Computed values

Compound  Symmetry  Method  Result
CrCoAs  P-62m  DFT (r2SCAN)  unscreened free-carrier plasma energy ħω_p 2.46 eV; minimum unscreened plasma energy over polarizations 2.15 eV; lowest bulk plasmon energy 20.89 eV; solar absorptance α_s (opaque) 49 %; visible light transmittance of a 10 nm film 22 %; width of the hyperbolic frequency range 0.00 eV
1T-palladium diselenide  P-3m1  r2SCAN+rVV10  unscreened free-carrier plasma energy ħω_p 4.52 eV; minimum unscreened plasma energy over polarizations 4.22 eV; plasmonic quality factor −ε_1/ε_2 at 633 nm 0.29; solar absorptance α_s (opaque) 32 %; visible light transmittance of a 10 nm film 16 %